Computed values

## trigonal TiSe2(0001)/hexagonal PdTe(10-11) interface
r2SCAN+rVV10 results
work of separation (WoS): 0.621 J/m²
closest atomic contact across the interface: 2.53 angstrom
contact potential Vc: 0.446 eV

## P212121 As2O5(101) on P4/nbm BaAl2Te4(100)
r2SCAN+rVV10 results
work of separation (WoS): 0.618 J/m²
closest atomic contact across the interface: 1.75 angstrom
potential step due to the interface dipole: 1.54 eV

## I4/mcm Ir3Si(001) on Fm-3m ZrN(100)
r2SCAN+rVV10 results
work of separation (WoS): 3.75 J/m²
closest atomic contact across the interface: 2.72 angstrom
contact potential Vc: 3.30 eV

## trigonal CaMg2As2(0001)/rhombohedral Bi2Te2Se(0001) interface
r2SCAN+rVV10 results
work of separation (WoS): 0.458 J/m²
closest atomic contact across the interface: 2.97 angstrom
potential step due to the interface dipole: -0.376 eV

## cubic CdSe(110)/pyrochlore Gd2Ti2O7(110) interface
r2SCAN+rVV10 results
work of separation (WoS): 0.455 J/m²
closest atomic contact across the interface: 2.25 angstrom
potential step due to the interface dipole: 1.25 eV

## P4/mmm NbIr(100) on P63/mmc MoTe2(0001)
r2SCAN+rVV10 results
remark: this method failed a lab check: work of separation
work of separation (WoS): 1.59 J/m²

## tetragonal Ni3P(110)/cubic FeSi(110) interface
r2SCAN+rVV10 results
remark: this method failed a lab check: work of separation
work of separation (WoS): 2.96 J/m²

## cubic PbTe(100)/trirutile MgTa2O6(100) interface
r2SCAN+rVV10 results
work of separation (WoS): 0.492 J/m²
closest atomic contact across the interface: 2.61 angstrom
potential step due to the interface dipole: -0.344 eV

## orthorhombic Y3Ge5(011)/tetragonal BaTe3(001) interface
r2SCAN+rVV10 results
remark: this method failed a lab check: work of separation
work of separation (WoS): 1.06 J/m²

## R-3m Bi2Te3(0001) on Pm-3m KMgF3(110)
r2SCAN+rVV10 results
work of separation (WoS): 0.23 J/m²
closest atomic contact across the interface: 3.22 angstrom
potential step due to the interface dipole: 0.23 eV

## fcc Rh(111)/trigonal CaZn2P2(0001) interface
r2SCAN+rVV10 results
remark: this method failed a lab check: work of separation
work of separation (WoS): 2.39 J/m²

## Rh(001)/ε-TaN-type TaN(10−11) interface
r2SCAN+rVV10 results
remark: this method failed its lab check
interfacial cleavage energy: 4.28 J/m²
W_adh (upper limit 2 × metal surface energy): 4.28 J/m²
Young contact angle θY: 67 degrees

## Zr(0001)/CaO(001) interface
r2SCAN+rVV10 results
remark: this method failed a lab check: a work of adhesion's change between two substrates
interfacial cleavage energy: 1.14 J/m²
W_adh (upper limit 2 × metal surface energy): 1.14 J/m²
Young contact angle θY: 114 degrees

## tetragonal CuMnAs(100)/orthorhombic Cu2SnTe3(101) interface
r2SCAN+rVV10 results
work of separation (WoS): 1.27 J/m²
closest atomic contact across the interface: 2.46 angstrom
contact potential Vc: -0.22 eV

## Fm-3m Ir(100) on Pna21 MgGeN2(010)
r2SCAN+rVV10 results
remark: this method failed a lab check: work of separation
work of separation (WoS): 2.96 J/m²

## tetragonal MnF2(100)/Ruddlesden-Popper Ba2ZrS4(001) interface
r2SCAN+rVV10 results
work of separation (WoS): 0.95 J/m²
closest atomic contact across the interface: 2.47 angstrom
potential step due to the interface dipole: 1.71 eV

## cubic RhSi(100)/monoclinic HfO2(11-1) interface
r2SCAN+rVV10 results
remark: this method failed a lab check: work of separation
work of separation (WoS): 1.17 J/m²

## monoclinic Al2O3(100)/hexagonal WSe2(0001) interface
r2SCAN+rVV10 results
work of separation (WoS): 0.38 J/m²
closest atomic contact across the interface: 3.18 angstrom
potential step due to the interface dipole: 0.12 eV

## I4/mmm Gd2BiO2(001) on Pnma GdScO3(001)
r2SCAN+rVV10 results
remark: this method failed a lab check: work of separation
work of separation (WoS): 1.56 J/m²

## cubic ScNiSb(110)/cubic ZnS(110) interface
r2SCAN+rVV10 results
work of separation (WoS): 1.13 J/m²
closest atomic contact across the interface: 2.28 angstrom
potential step due to the interface dipole: -0.549 eV

## hexagonal Ti2AlC(0001)/cubic RbAu(110) interface
r2SCAN+rVV10 results
remark: this method failed a lab check: work of separation
work of separation (WoS): 1.75 J/m²

## P63/mmc Re(10-11) on Fdd2 TiP2S6(100)
r2SCAN+rVV10 results
remark: this method failed a lab check: work of separation
work of separation (WoS): 3.53 J/m²

## P63/mmc Ru(0001) on R-3m CaCN2(01-12)
r2SCAN+rVV10 results
remark: this method failed a lab check: work of separation
work of separation (WoS): 0.99 J/m²

## P42/mnm RuIn3(001) on Fm-3m ScN(100)
r2SCAN+rVV10 results
work of separation (WoS): 0.98 J/m²
closest atomic contact across the interface: 2.25 angstrom
potential step due to the interface dipole: 0.78 eV

## monoclinic NbSe3(001)/hcp Tl(10-11) interface
r2SCAN+rVV10 results
work of separation (WoS): 0.74 J/m²
closest atomic contact across the interface: 2.95 angstrom
contact potential Vc: 1.68 eV

## cubic antiperovskite Ca3PN(110)/orthorhombic Ca3AsN(100) interface
r2SCAN+rVV10 results
work of separation (WoS): 2.10 J/m²
closest atomic contact across the interface: 2.37 angstrom
potential step due to the interface dipole: -0.111 eV

## Pm-3m Sc3InN(100) on Pm-3m TaIr3(100)
r2SCAN+rVV10 results
work of separation (WoS): 4.74 J/m²
closest atomic contact across the interface: 2.22 angstrom
contact potential Vc: -1.69 eV

## two-layer CaHI slab
r2SCAN+rVV10 results
reversible work of separation per unit interface area: 0.237 J/m²
interfacial shear stiffness: 15.8 GPa/nm
vdW gap between facing atomic planes: 3.218 angstrom

## hexagonal ScAl3C3(0001)/hexagonal WSe2(0001) interface
r2SCAN+rVV10 results
work of separation (WoS): 1.01 J/m²
closest atomic contact across the interface: 2.90 angstrom

## R3m BaTiO3(11-20) on F-43m CdS(110)
r2SCAN+rVV10 results
work of separation (WoS): 1.18 J/m²
closest atomic contact across the interface: 2.44 angstrom
potential step due to the interface dipole: -0.863 eV

## Imm2 Cu2GeTe3(010) on Fm-3m GeTe(110)
r2SCAN+rVV10 results
remark: this method failed a lab check: work of separation
work of separation (WoS): 0.68 J/m²

## cubic ScSb(100)/tetragonal MoO2(100) interface
r2SCAN+rVV10 results
work of separation (WoS): 1.15 J/m²
closest atomic contact across the interface: 1.93 angstrom
contact potential Vc: -1.87 eV